CaTiO3 (P21/c, #14)
functional: r²SCAN
Ca a-axis RMS displacement at 298 K: 0.082 Å
root-mean-square displacement of calcium atoms along b at 298 K: 0.075 Å
square root of the c-axis mean-square displacement (MSD) of Ca at 298 K: 0.101 Å
Ti a-axis RMS displacement at 298 K: 0.067 Å
root-mean-square displacement of titanium atoms along b at 298 K: 0.067 Å
square root of the c-axis mean-square displacement (MSD) of Ti at 298 K: 0.068 Å

LuMoO4Cl (P-1, #2)
functional: r²SCAN
O a-axis RMS displacement at 298 K: 0.116 Å
root-mean-square displacement of oxygen atoms along b at 298 K: 0.110 Å
square root of the c-axis mean-square displacement (MSD) of O at 298 K: 0.122 Å
Cl a-axis RMS displacement at 298 K: 0.114 Å
root-mean-square displacement of chlorine atoms along b at 298 K: 0.124 Å
square root of the c-axis mean-square displacement (MSD) of Cl at 298 K: 0.105 Å

BaCe(CO3)2F (R-3m)
functional: r2SCAN+U
square root of the c-axis mean-square displacement (MSD) of Ba at 298 K: 0.094 Å
√⟨u_⊥c²⟩ of Ba at 298 K: 0.140 Å
square root of the c-axis mean-square displacement (MSD) of Ce at 298 K: 0.083 Å
√⟨u_⊥c²⟩ of Ce at 298 K: 0.082 Å
square root of the c-axis mean-square displacement (MSD) of C at 298 K: 0.093 Å
√⟨u_⊥c²⟩ of C at 298 K: 0.083 Å

YRu2P2 (I4/mmm, #139)
functional: r²SCAN
square root of the c-axis mean-square displacement (MSD) of Y at 298 K: 0.066 Å
√⟨u_⊥c²⟩ of Y at 298 K: 0.077 Å
square root of the c-axis mean-square displacement (MSD) of Ru at 298 K: 0.071 Å
√⟨u_⊥c²⟩ of Ru at 298 K: 0.050 Å
square root of the c-axis mean-square displacement (MSD) of P at 298 K: 0.068 Å
√⟨u_⊥c²⟩ of P at 298 K: 0.061 Å

RbCrSe2 (R3m, #160)
functional: r²SCAN
square root of the c-axis mean-square displacement (MSD) of Rb at 298 K: 0.116 Å
√⟨u_⊥c²⟩ of Rb at 298 K: 0.128 Å
square root of the c-axis mean-square displacement (MSD) of Cr at 298 K: 0.088 Å
√⟨u_⊥c²⟩ of Cr at 298 K: 0.081 Å
square root of the c-axis mean-square displacement (MSD) of Se at 298 K: 0.089 Å
√⟨u_⊥c²⟩ of Se at 298 K: 0.089 Å

GaCrTeO6 (P42nm)
functional: r2SCAN+U
square root of the c-axis mean-square displacement (MSD) of Ga at 298 K: 0.051 Å
√⟨u_⊥c²⟩ of Ga at 298 K: 0.061 Å
square root of the c-axis mean-square displacement (MSD) of Cr at 298 K: 0.047 Å
√⟨u_⊥c²⟩ of Cr at 298 K: 0.054 Å
square root of the c-axis mean-square displacement (MSD) of Te at 298 K: 0.042 Å
√⟨u_⊥c²⟩ of Te at 298 K: 0.048 Å

ErTi2Ga4 (I4/mmm, #139)
functional: r²SCAN
square root of the c-axis mean-square displacement (MSD) of Er at 298 K: 0.102 Å
√⟨u_⊥c²⟩ of Er at 298 K: 0.075 Å
square root of the c-axis mean-square displacement (MSD) of Ti at 298 K: 0.068 Å
√⟨u_⊥c²⟩ of Ti at 298 K: 0.076 Å
square root of the c-axis mean-square displacement (MSD) of Ga at 298 K: 0.115 Å
√⟨u_⊥c²⟩ of Ga at 298 K: 0.076 Å

AlWO4 (C2/m, #12)
functional: r2SCAN+U
O a-axis RMS displacement at 298 K: 0.064 Å
root-mean-square displacement of oxygen atoms along b at 298 K: 0.060 Å
square root of the c-axis mean-square displacement (MSD) of O at 298 K: 0.064 Å

Ni3PdSi4 (P21/m)
functional: r²SCAN
Si a-axis RMS displacement at 298 K: 0.073 Å
root-mean-square displacement of silicon atoms along b at 298 K: 0.072 Å
square root of the c-axis mean-square displacement (MSD) of Si at 298 K: 0.074 Å

ScGaAl2O6 (C2/c)
functional: r²SCAN
Al a-axis RMS displacement at 298 K: 0.061 Å
root-mean-square displacement of aluminum atoms along b at 298 K: 0.065 Å
square root of the c-axis mean-square displacement (MSD) of Al at 298 K: 0.059 Å
O a-axis RMS displacement at 298 K: 0.073 Å
root-mean-square displacement of oxygen atoms along b at 298 K: 0.073 Å
square root of the c-axis mean-square displacement (MSD) of O at 298 K: 0.067 Å

HfZrTiPd4As4 (Pm, #6)
functional: r²SCAN
Ti a-axis RMS displacement at 298 K: 0.072 Å
root-mean-square displacement of titanium atoms along b at 298 K: 0.080 Å
square root of the c-axis mean-square displacement (MSD) of Ti at 298 K: 0.077 Å
Pd a-axis RMS displacement at 298 K: 0.088 Å
root-mean-square displacement of palladium atoms along b at 298 K: 0.083 Å
square root of the c-axis mean-square displacement (MSD) of Pd at 298 K: 0.081 Å

La2ScRhO6 (P21/c, #14)
functional: r²SCAN
Rh a-axis RMS displacement at 298 K: 0.053 Å
root-mean-square displacement of rhodium atoms along b at 298 K: 0.052 Å
square root of the c-axis mean-square displacement (MSD) of Rh at 298 K: 0.052 Å
O a-axis RMS displacement at 298 K: 0.082 Å
root-mean-square displacement of oxygen atoms along b at 298 K: 0.085 Å
square root of the c-axis mean-square displacement (MSD) of O at 298 K: 0.083 Å

YMnAlS4 (Imma)
functional: r²SCAN
Al a-axis RMS displacement at 298 K: 0.086 Å
root-mean-square displacement of aluminum atoms along b at 298 K: 0.089 Å
square root of the c-axis mean-square displacement (MSD) of Al at 298 K: 0.089 Å
S a-axis RMS displacement at 298 K: 0.091 Å
root-mean-square displacement of sulfur atoms along b at 298 K: 0.095 Å
square root of the c-axis mean-square displacement (MSD) of S at 298 K: 0.095 Å

Al2Se2S (Imm2, #44)
functional: r2SCAN+rVV10
S a-axis RMS displacement at 298 K: 0.140 Å
root-mean-square displacement of sulfur atoms along b at 298 K: 0.101 Å
square root of the c-axis mean-square displacement (MSD) of S at 298 K: 0.099 Å

AgTi2(PO4)3 (R-3c)
functional: r²SCAN
square root of the c-axis mean-square displacement (MSD) of Ag at 298 K: 0.081 Å
√⟨u_⊥c²⟩ of Ag at 298 K: 0.286 Å
square root of the c-axis mean-square displacement (MSD) of Ti at 298 K: 0.065 Å
√⟨u_⊥c²⟩ of Ti at 298 K: 0.072 Å
square root of the c-axis mean-square displacement (MSD) of P at 298 K: 0.076 Å
√⟨u_⊥c²⟩ of P at 298 K: 0.069 Å

Ca5Sn2P6 (Pbam)
functional: r²SCAN
Ca a-axis RMS displacement at 298 K: 0.103 Å
root-mean-square displacement of calcium atoms along b at 298 K: 0.102 Å
square root of the c-axis mean-square displacement (MSD) of Ca at 298 K: 0.108 Å
Sn a-axis RMS displacement at 298 K: 0.086 Å
root-mean-square displacement of tin atoms along b at 298 K: 0.092 Å
square root of the c-axis mean-square displacement (MSD) of Sn at 298 K: 0.085 Å

PdSn4 (Ccce, #68)
functional: r²SCAN
Pd a-axis RMS displacement at 298 K: 0.094 Å
root-mean-square displacement of palladium atoms along b at 298 K: 0.108 Å
square root of the c-axis mean-square displacement (MSD) of Pd at 298 K: 0.095 Å
Sn a-axis RMS displacement at 298 K: 0.111 Å
root-mean-square displacement of tin atoms along b at 298 K: 0.113 Å
square root of the c-axis mean-square displacement (MSD) of Sn at 298 K: 0.114 Å

GeSiSe3 (C2/m)
functional: r2SCAN+rVV10
Ge a-axis RMS displacement at 298 K: 0.128 Å
root-mean-square displacement of germanium atoms along b at 298 K: 0.140 Å
square root of the c-axis mean-square displacement (MSD) of Ge at 298 K: 0.155 Å
Si a-axis RMS displacement at 298 K: 0.106 Å
root-mean-square displacement of silicon atoms along b at 298 K: 0.096 Å
square root of the c-axis mean-square displacement (MSD) of Si at 298 K: 0.127 Å

sternbergite (AgFe2S3) (Cmce)
functional: r²SCAN
Ag a-axis RMS displacement at 298 K: 0.154 Å
root-mean-square displacement of silver atoms along b at 298 K: 0.152 Å
square root of the c-axis mean-square displacement (MSD) of Ag at 298 K: 0.183 Å
Fe a-axis RMS displacement at 298 K: 0.107 Å
root-mean-square displacement of iron atoms along b at 298 K: 0.111 Å
square root of the c-axis mean-square displacement (MSD) of Fe at 298 K: 0.126 Å

Mg30MnFeO32 (Pmmm)
functional: r2SCAN+U
Fe a-axis RMS displacement at 298 K: 0.063 Å
root-mean-square displacement of iron atoms along b at 298 K: 0.059 Å
square root of the c-axis mean-square displacement (MSD) of Fe at 298 K: 0.059 Å
O a-axis RMS displacement at 298 K: 0.063 Å
root-mean-square displacement of oxygen atoms along b at 298 K: 0.063 Å
square root of the c-axis mean-square displacement (MSD) of O at 298 K: 0.063 Å

MgMnSc4S8 (R3m, #160)
functional: r²SCAN
square root of the c-axis mean-square displacement (MSD) of S at 298 K: 0.099 Å
√⟨u_⊥c²⟩ of S at 298 K: 0.099 Å

MgIn2P2 (P63/mmc)
functional: r²SCAN
square root of the c-axis mean-square displacement (MSD) of Mg at 298 K: 0.116 Å
√⟨u_⊥c²⟩ of Mg at 298 K: 0.130 Å
square root of the c-axis mean-square displacement (MSD) of In at 298 K: 0.103 Å
√⟨u_⊥c²⟩ of In at 298 K: 0.107 Å
square root of the c-axis mean-square displacement (MSD) of P at 298 K: 0.111 Å
√⟨u_⊥c²⟩ of P at 298 K: 0.101 Å

LiNi2P3O10 (P21/m)
functional: r2SCAN+U
Li a-axis RMS displacement at 298 K: 0.173 Å
root-mean-square displacement of lithium atoms along b at 298 K: 0.174 Å
square root of the c-axis mean-square displacement (MSD) of Li at 298 K: 0.113 Å
Ni a-axis RMS displacement at 298 K: 0.075 Å
root-mean-square displacement of nickel atoms along b at 298 K: 0.069 Å
square root of the c-axis mean-square displacement (MSD) of Ni at 298 K: 0.071 Å

LiSr2SiO4F (P21/m, #11)
functional: r²SCAN
Li a-axis RMS displacement at 298 K: 0.108 Å
root-mean-square displacement of lithium atoms along b at 298 K: 0.103 Å
square root of the c-axis mean-square displacement (MSD) of Li at 298 K: 0.112 Å
Sr a-axis RMS displacement at 298 K: 0.089 Å
root-mean-square displacement of strontium atoms along b at 298 K: 0.095 Å
square root of the c-axis mean-square displacement (MSD) of Sr at 298 K: 0.074 Å

Ruddlesden-Popper Sr3Fe2O7
functional: r2SCAN+U
square root of the c-axis mean-square displacement (MSD) of Sr at 298 K: 0.068 Å
√⟨u_⊥c²⟩ of Sr at 298 K: 0.076 Å
square root of the c-axis mean-square displacement (MSD) of Fe at 298 K: 0.060 Å
√⟨u_⊥c²⟩ of Fe at 298 K: 0.054 Å
square root of the c-axis mean-square displacement (MSD) of O at 298 K: 0.085 Å
√⟨u_⊥c²⟩ of O at 298 K: 0.085 Å

Al2SnO4F2 (Pnma, #62)
functional: r²SCAN
O a-axis RMS displacement at 298 K: 0.076 Å
root-mean-square displacement of oxygen atoms along b at 298 K: 0.070 Å
square root of the c-axis mean-square displacement (MSD) of O at 298 K: 0.080 Å
F a-axis RMS displacement at 298 K: 0.089 Å
root-mean-square displacement of fluorine atoms along b at 298 K: 0.088 Å
square root of the c-axis mean-square displacement (MSD) of F at 298 K: 0.093 Å

Rb2LiCrI6 (C2/m, #12)
functional: r2SCAN+U+rVV10
Cr a-axis RMS displacement at 298 K: 0.136 Å
root-mean-square displacement of chromium atoms along b at 298 K: 0.135 Å
square root of the c-axis mean-square displacement (MSD) of Cr at 298 K: 0.143 Å
I a-axis RMS displacement at 298 K: 0.177 Å
root-mean-square displacement of iodine atoms along b at 298 K: 0.176 Å
square root of the c-axis mean-square displacement (MSD) of I at 298 K: 0.171 Å

Hf2Ag (I4/mmm)
functional: r²SCAN
square root of the c-axis mean-square displacement (MSD) of Hf at 298 K: 0.075 Å
√⟨u_⊥c²⟩ of Hf at 298 K: 0.066 Å
square root of the c-axis mean-square displacement (MSD) of Ag at 298 K: 0.100 Å
√⟨u_⊥c²⟩ of Ag at 298 K: 0.099 Å

Cs2PtC2 (P-3m1, #164)
functional: r²SCAN
square root of the c-axis mean-square displacement (MSD) of Cs at 298 K: 0.208 Å
√⟨u_⊥c²⟩ of Cs at 298 K: 0.157 Å
square root of the c-axis mean-square displacement (MSD) of Pt at 298 K: 0.092 Å
√⟨u_⊥c²⟩ of Pt at 298 K: 0.144 Å
square root of the c-axis mean-square displacement (MSD) of C at 298 K: 0.095 Å
√⟨u_⊥c²⟩ of C at 298 K: 0.150 Å

MgNiSi2O6 (C2/c)
functional: r2SCAN+U
Si a-axis RMS displacement at 298 K: 0.057 Å
root-mean-square displacement of silicon atoms along b at 298 K: 0.060 Å
square root of the c-axis mean-square displacement (MSD) of Si at 298 K: 0.057 Å
O a-axis RMS displacement at 298 K: 0.071 Å
root-mean-square displacement of oxygen atoms along b at 298 K: 0.073 Å
square root of the c-axis mean-square displacement (MSD) of O at 298 K: 0.069 Å

AgPO3 (P21/c, #14)
functional: r²SCAN
O a-axis RMS displacement at 298 K: 0.125 Å
root-mean-square displacement of oxygen atoms along b at 298 K: 0.137 Å
square root of the c-axis mean-square displacement (MSD) of O at 298 K: 0.134 Å

Sr3CuIrO6 (C2/c, #15)
functional: r²SCAN
Sr a-axis RMS displacement at 298 K: 0.078 Å
root-mean-square displacement of strontium atoms along b at 298 K: 0.079 Å
square root of the c-axis mean-square displacement (MSD) of Sr at 298 K: 0.075 Å
Cu a-axis RMS displacement at 298 K: 0.072 Å
root-mean-square displacement of copper atoms along b at 298 K: 0.090 Å
square root of the c-axis mean-square displacement (MSD) of Cu at 298 K: 0.072 Å